Computed values

Calculations on tetragonal YGeSe in P4/nmm with r2SCAN yield a reflectance at 450 nm of 26 %, a reflectance at 550 nm of 49 %, a reflectance at 633 nm of 57 % and a reflectance at 650 nm of 58 %.

With r2SCAN, we obtain for Ni6RhZn in Fmmm a reflectance at 450 nm of 64 %, a reflectance at 550 nm of 66 %, a reflectance at 633 nm of 69 % and a reflectance at 650 nm of 69 %.

With r2SCAN, we obtain for orthorhombic Mg3Ir2Ga9 in Immm a reflectance at 450 nm of 58 %, a reflectance at 550 nm of 58 %, a reflectance at 633 nm of 60 % and a reflectance at 650 nm of 60 %.

With r2SCAN, we obtain for tetragonal MnCo8 in I4/mmm a reflectance at 450 nm of 56 %, a reflectance at 550 nm of 61 %, a reflectance at 633 nm of 64 % and a reflectance at 650 nm of 64 %.

Calculations on tetragonal Pd2Be in I4/mmm with r2SCAN yield a reflectance at 450 nm of 56 %, a reflectance at 550 nm of 59 %, a reflectance at 633 nm of 59 % and a reflectance at 650 nm of 60 %.

Calculations on tetragonal LaCrFeC2 in I-4m2 with r2SCAN yield a reflectance at 450 nm of 43 %, a reflectance at 550 nm of 45 %, a reflectance at 633 nm of 53 % and a reflectance at 650 nm of 53 %.

With r2SCAN, we obtain for orthorhombic La6RuZn5 in Immm a reflectance at 450 nm of 58 %, a reflectance at 550 nm of 61 %, a reflectance at 633 nm of 58 % and a reflectance at 650 nm of 58 %.

With r2SCAN, we obtain for tetragonal Ti8FeCu3 in P4/mmm a reflectance at 450 nm of 55 %, a reflectance at 550 nm of 62 %, a reflectance at 633 nm of 61 % and a reflectance at 650 nm of 61 %.

With r2SCAN, we obtain for monoclinic PtAsP in P21/c a reflectance at 450 nm of 49 %, a reflectance at 550 nm of 51 %, a reflectance at 633 nm of 51 % and a reflectance at 650 nm of 51 %.

Calculations on monoclinic La6AuSe5 in C2/m with r²SCAN+rVV10 yield a reflectance at 450 nm of 22 %, a reflectance at 550 nm of 19 %, a reflectance at 633 nm of 45 % and a reflectance at 650 nm of 48 %.

With r2SCAN, we obtain for tetragonal Li2AgIn8 in P4/mmm a reflectance at 450 nm of 82 %, a reflectance at 550 nm of 84 %, a reflectance at 633 nm of 84 % and a reflectance at 650 nm of 84 %.

Calculations on La4NiPd3 in Pmm2 with r2SCAN yield a reflectance at 450 nm of 44 %, a reflectance at 550 nm of 50 %, a reflectance at 633 nm of 53 % and a reflectance at 650 nm of 54 %.